compound	space group	theory	result
Au2GePd2Si3Sr2	C2, #5	r²SCAN+SOC	unit cell volume 388.4 Å³; number of atoms in the cell 20; volume per atom 19.42 Å³
BiSbS2Te	P2/m	DFT (LDA)	cell volume (Z = 2) 262.2 Å³
rhombohedral double perovskite Ba2BiO6Sb	-	DFT (r2SCAN)	cell volume (hexagonal axes, Z = 3) 471.6 Å³
Ga2In2S3Te	P3m1, #156	DFT (LDA)	unit cell volume 199.4 Å³; number of atoms in the cell 8
Bi2Hf2Ti	Cmc2_1, #36	DFT (r2SCAN)	cell volume V 453.0 Å³; number of atoms in the cell 20; volume per atom 22.65 Å³
PuSe6Tl3Y2	C2/m, #12	r²SCAN+rVV10	unit-cell volume (24 atoms) 695.8 Å³
H6MgSn2Zn	Amm2, #38	rev-vdW-DF2	unit cell volume 361.1 Å³; number of formula units Z 2
LiSrCuF6	P312	SevenNet-0 (machine-learned potential)	unit-cell volume (9 atoms) 123.1 Å³
K2O6Sr5	R-3m, #166	r²SCAN+rVV10	unit-cell volume (hexagonal axes) 724.2 Å³; number of formula units Z 3
chalcopyrite GaLiSe2	-	SevenNet-0 (machine-learned potential)	volume of the unit cell 388.0 Å³; number of atoms in the cell 16
C5Nb3W2	R-3m, #166	DFT (r2SCAN)	conventional cell volume (hexagonal axes) 327.2 Å³; number of atoms in the cell 30; volume per atom 10.91 Å³
CoMnF8	P-1	r²SCAN+U	unit cell volume 119.5 Å³; number of atoms in the cell 10